formula  symmetry  system  method  result
I41md TaP(001) on P-1 HfZrO4(001) [baddeleyite (001)]  -  -  r2SCAN+rVV10  shortest nearest-neighbour distance across the interface 1.98 Å
monoclinic HgZnS₂  Cm  p-type transport  HSE06 + SOC  maximum power factor divided by relaxation time at 300 K with a Seebeck coefficient magnitude of at least 100 μV/K 7.5 ×10¹⁰ W/(m K² s)
tetragonal Rb₃TcO₄  I-42m  -  DFT-PBEsol  volume 20.7 Å³/atom
rhombohedral ZnK4As2  R-3m  potassium antisite on the zinc site  DFT-HSE06  (+/2+) double donor level above the valence band 0.52 eV; (+/2+) double donor level below the conduction band 0.91 eV; (0/+) donor level above the valence band 1.27 eV; (0/+) donor level below the conduction band 0.16 eV
FePd2Al4  R-3m  -  DFT-r2SCAN  E_form -0.61 eV atom⁻¹
Zr2CdZn6  P6/mmm  -  DFT-PBEsol  E_form -0.20 eV atom⁻¹
monoclinic RuPd₂NiSi₄  Pm  -0.5% axial strain in the [010] direction  DFT-HSE06  mean density of states in a window of roughly ±0.2 eV centred on E_F 0.144 states/eV per atom
tetragonal MnFeZn  I4mm  -  DFT-r2SCAN  m(Mn) 3.63 μB; m(Fe) 2.86 μB; m(Zn) -0.09 μB
tetragonal HfZnGe  P4/nmm  -  DFT-r2SCAN  density of states at the Fermi level with spin-orbit coupling 0.36 per eV per atom
orthorhombic ZnAlGeN₃  C222₁  temperature: 300, mass of: Al, mass: 69.7  Boltzmann equation in PET-MAD, on a structure that the potential relaxed and DFT didn't, with Al's mass set to 69.7  off-diagonal share of the phonon thermal conductivity at 300 K (BTE, machine-learned force field, mass of one atomic species changed) 0.37 %; 4ph share of the total scattering rate of heat-carrying phonons at 300 K (phonon BTE with an ML potential, mass substitution on one element) 2.7 %; κ-weighted median phonon MFP at 300 K with mass substitution on one element (Boltzmann transport, ML force field) 343.6 nm; lattice thermal conductivity along the a axis at 300 K from the Boltzmann transport equation using a machine learning interatomic potential, with the mass of one element altered 72.83 W m⁻¹ K⁻¹; lattice thermal conductivity along the b axis at 300 K from the Boltzmann transport equation using a machine-learning potential with the atomic mass of one element changed 81.69 W m⁻¹ K⁻¹; phonon thermal conductivity in the c direction at 300 K from the Boltzmann transport equation using a machine-learned interatomic potential, with one element's mass altered 85.79 W m⁻¹ K⁻¹
NiGa deposited on AlAs(001)  -  -  DFT-r2SCAN  interfacial energy 1.05 J m-2
ScGa2Al3  P-4m2  -  DFT-PBEsol  volume 17.7 Å³/atom